DFT results

## Ti3Pd2Pt in P4/mmm
r2SCAN results
total magnetic moment per atom: 0.00 μB per atom

## HgCdSe2 in Cm
r2SCAN with spin–orbit coupling results
remark: The undoped crystal's own electrons and holes change the coefficient by 10 μV/K or more up to 10¹⁹ per cm³ at 300 K, up to 10¹⁹ at 600 K and up to 10²⁰ at 900 K, and the second set's often at heavier doping and lower temperature too. Those values, of which some even have their sign reversed, hang on the gap, and on giving electrons and holes the same relaxation time. r2SCAN usually makes a gap too narrow. HSE06 gives these bands a gap of 0.54 eV
intrinsic thermopower along the third most conductive direction at room temperature: -134 uV/K
intrinsic thermopower along the third most conductive direction at 600 K: -99 uV/K
intrinsic thermopower along the third most conductive direction at 900 K: -85 uV/K